Computed values

r²SCAN predicts that TbNi2Ge2 (I4/mmm) has a 400–700 nm absorption cross section per volume of a sphere in water in the small-particle limit of 20 μm²/μm³ and a 700–1350 nm absorption cross section per volume of a sphere in water in the small-particle limit of 8.7 μm²/μm³. r2SCAN+U gives Bi2MnSbO8 (Cmmm) a DOS at E_F with SOC of 0.19 per eV per atom. r2SCAN+rVV10 shifted to the HSE06 gap predicts that C15H16O3S (Pc) has a lowest photon energy with direct absorption coefficient α_dir ≥ 1 μm⁻¹ of 4.27 eV, a calculated onset–gap separation (E_onset − E_gap) of 0.07 eV, a lowest photon energy with direct absorption coefficient α_dir ≥ 10 μm⁻¹ of 4.37 eV, an absorption coefficient at 589 nm from direct transitions of 0.00 per μm and a theoretical maximum power conversion efficiency of a 0.5 μm thick solar cell from direct absorption of 0.0 %. B3LYP gives Nb5Ge3 (I4/mcm) a unit cell dimension a of 10.261 Å and a c-axis length of 5.189 Å. Experiment gives it a = 10.14, c = 5.15 Å (W5Si3 type, phase composition given as NbGe0.54). HSE predicts that perovskite MnVO3 (Pnma) has a maximum absolute site-projected moment within Mn spheres of 4.16 μ_B and a maximum absolute site-projected moment within V spheres of 0.78 μ_B. rSCAN predicts that B2 CoGa (Pm-3m) has a formation enthalpy of -0.21 eV/atom. Experimentally, CoGa (Pm-3m) has a formation enthalpy of -71 kJ/mol (B2). r²SCAN gives TaNbIrPt (Pmmm) an absorptive part of the interband relative permittivity at 0.5 eV of 24, an absorptive part of the interband relative permittivity at 0.75 eV of 18, an absorptive part of the interband relative permittivity at 1 eV of 15, an absorptive part of the interband relative permittivity at 1.25 eV of 14, an absorptive part of the interband relative permittivity at 1.5 eV of 17 and an absorptive part of the interband relative permittivity at 2 eV of 28. r2SCAN, against HSE06's band edges predicts that a Cu(Zn) center in Mg2ZnTeS2 (Cmc21) has an E_C − E_D of 2.98 eV, an acceptor level above the VBM of 1.41 eV and an energy separation between the deepest defect level and the nearest band edge of 1.41 eV. r2SCAN+rVV10 predicts that NaHf2Te4 (P2/m) has an unscreened free-electron (Drude) plasma energy of 3.01 eV, a minimum unscreened plasma energy over polarizations of 0.78 eV, a lowest-energy plasmon of 0.92 eV, an interband transition threshold of 0.96 eV, a width of the transparency window above the plasmon of 0.04 eV and a solar absorptance of an opaque sample of 65 %. r²SCAN gives LiIrSb (P4/nmm) a DOS at E_F with SOC of 0.48 per eV per atom. r²SCAN predicts that CuAg8 (C2/m) has an average QTAIM atomic volume of Cu of 13.4 Å3 and an average QTAIM atomic volume of Ag of 17.1 Å3. r²SCAN gives BaIrGe3 (I4mm) an electron–phonon coupling constant λ of 0.39, a percentage of the electron-phonon coupling constant λ from the three lowest branches of 28 %, a superconducting critical temperature T_c of 0.23 K, an anisotropic superconducting transition temperature of 0.24 K, a Tc (McMillan) of 0.26 K and an Allen–Dynes T_c of 0.26 K. r²SCAN predicts that SrNb(PO4)2 (C2/m) has a Néel point of 6.4 K, a molecular-field ordering temperature of 39 K and a Weiss constant θ of -38 K. r2SCAN+U gives Na3Mg2MoO6 (C2/m) an electron effective mass m* of 5.50 m0. r²SCAN gives Mo2RuAl4B2 (I-4m2) a D_calc of 6.34 g/cm³, an energy above the convex hull of competing phases of 11 meV atom⁻¹, a cohesive energy per atom of 5.49 eV/atom and a density of states at the Fermi level of 0.17 per eV per atom. r²SCAN gives the (100) surface of Sn2Ge3C (Imm2) (3.9 Å film) a surface formation energy of 0.54 J/m². r2SCAN+rVV10 predicts that In4Se3(010) deposited on SrSnO3(010) has a work of separation W_sep of 0.566 J/m², a shortest interatomic distance across the interface of 2.32 Å and an interfacial dipole of 0.830 eV. optB86b-vdW gives the (010) facet of RuCrO4 (Cmmm) (9.6 Å film) (remark: doubtful: it includes the strain energy of another functional's geometry) a surface formation energy of 1.18 J/m². HSE gives WPS5 (C2/c) a DOS near E_F (about ±0.4 eV) of 0.261 states/eV per atom. r²SCAN predicts that Zr3Al4C6 (R-3m) has an absorptive part of the interband relative permittivity at 3 eV of 7.0 and an absorptive part of the interband relative permittivity at 5 eV of 7.0. r2SCAN shifted to the HSE06 gap gives Ge7Si9 (Pm) a calculated onset–gap separation (E_onset − E_gap) of 1.36 eV, a lowest photon energy with direct absorption coefficient α_dir ≥ 10 μm⁻¹ of 2.70 eV, an absorption coefficient at 589 nm from direct transitions of 0.53 per μm and a theoretical maximum power conversion efficiency of a 0.5 μm thick solar cell from direct absorption of 8.1 %. r²SCAN predicts that NaCr5Se8 (C2/m) has an EFG V_zz (Na) of -0.52 ×10²¹ V/m², an asymmetry parameter η of the Na EFG tensor of 0.14, a modulus of the sodium nuclear quadrupole coupling e²Qq/h of 1.30 MHz and a Na NQR frequency ν_NQR (highest line) of 0.652 MHz. r2SCAN+U gives MnAsO4 (Pnma) an O 2p PDOS per atom integrated over occupied states of 5.0 and a band center ε_2p − E_VBM of occupied O states of -3.15 eV. rev-vdW-DF2 predicts that Zr2SSeTe2 (P3m1) has a calculated bandgap energy of 0.00 eV. r²SCAN predicts that MgTiIn2 (P4/mmm) has an average interband contribution to Im(ε) in the 800–2500 nm range of 28. r²SCAN predicts that MgZn2WN4 (I-42m) (at 300 K) has a cubic anharmonic force as a percentage of the harmonic force at classical thermal displacements of 15, a four-phonon percentage of the total scattering rate of heat-carrying phonons of 5 and a coherence contribution to lattice thermal conductivity in percent of 0.00. r²SCAN predicts that Ni2Pt6Ga (P42/mnm) has a modulus of the gallium nuclear quadrupole coupling e²Qq/h of 12.3 MHz and a Ga NQR frequency ν_NQR (highest line) of 6.83 MHz. r²SCAN predicts that SrNiPdSi2 (I-4m2) has a 11 component of the elastic stiffness tensor in Voigt notation of 176 GPa, a 12 component of the elastic stiffness tensor in Voigt notation of 52.2 GPa, a 13 component of the elastic stiffness tensor in Voigt notation of 64.7 GPa, a 33 component of the elastic stiffness tensor in Voigt notation of 120 GPa, a 44 component of the elastic stiffness tensor in Voigt notation of 63.2 GPa and a 66 component of the elastic stiffness tensor in Voigt notation of 39.9 GPa. r2SCAN+U predicts that NiRuTeO6 (P-31c) has a plasma frequency ω_p of 0.66 eV, a root mean square (RMS) electron velocity on the Fermi surface of 1.44 ×10⁵ m/s, a ρ_0λ product of 171 ×10⁻¹⁶ Ω m², a min. plasma freq. of 0.32 eV, a ħω_p (max) of 0.78 eV and a product of resistivity and electron mean free path along the most favourable axis of 126 ×10⁻¹⁶ Ω m². r2SCAN+rVV10 predicts that AuBr (P42/ncm) has an average QTAIM atomic volume of Au of 23.1 Å3 and an average QTAIM atomic volume of Br of 31.3 Å3. r2SCAN with HSE06 band edges gives Ti3Ta on amorphous Al2O3 (remark: a learned potential made the glass; doubtful) a p-type Schottky barrier height of 4.652 eV. r²SCAN predicts that half-Heusler HoPtSb has a per-axis rms displacement of Ho atoms from equilibrium at 298 K of 0.070 Å, a per-axis rms displacement of Pt atoms from equilibrium at 298 K of 0.079 Å and a per-axis rms displacement of Sb atoms from equilibrium at 298 K of 0.070 Å.